{"compound": "ZnPdY2", "space_group": "P4/mmm", "method": "r2SCAN", "electric field gradient V_zz at Zn [×10²¹ V/m²]": -1.44, "Zn-site field-gradient asymmetry parameter": 0.00, "Zn quadrupolar coupling constant C_Q (absolute value) [MHz]": 4.25, "highest nuclear quadrupole resonance frequency of zinc [MHz]": 1.28}
{"compound": "Sc2Pd3Ge2", "space_group": "C2/m", "method": "r2SCAN", "electric field gradient V_zz at Sc [×10²¹ V/m²]": -1.37, "Sc-site field-gradient asymmetry parameter": 0.09, "Sc quadrupolar coupling constant C_Q (absolute value) [MHz]": 7.31, "highest nuclear quadrupole resonance frequency of scandium [MHz]": 1.57, "electric field gradient V_zz at Ge [×10²¹ V/m²]": 8.09, "Ge-site field-gradient asymmetry parameter": 0.33}
{"compound": "PdRhLaP2", "space_group": "P4/nmm", "method": "r2SCAN", "electric field gradient V_zz at La [×10²¹ V/m²]": -1.21, "La-site field-gradient asymmetry parameter": 0.00, "La quadrupolar coupling constant C_Q (absolute value) [MHz]": 6.02, "highest nuclear quadrupole resonance frequency of lanthanum [MHz]": 1.29, "electric field gradient V_zz at Rh [×10²¹ V/m²]": -4.60, "Rh-site field-gradient asymmetry parameter": 0.00}
{"compound": "WNaKO2F4", "space_group": "P4/nmm", "method": "r2SCAN", "electric field gradient V_zz at K [×10²¹ V/m²]": 1.23, "K-site field-gradient asymmetry parameter": 0.00, "K quadrupolar coupling constant C_Q (absolute value) [MHz]": 1.80, "highest nuclear quadrupole resonance frequency of potassium [MHz]": 0.900, "electric field gradient V_zz at Na [×10²¹ V/m²]": -1.47, "Na-site field-gradient asymmetry parameter": 0.00}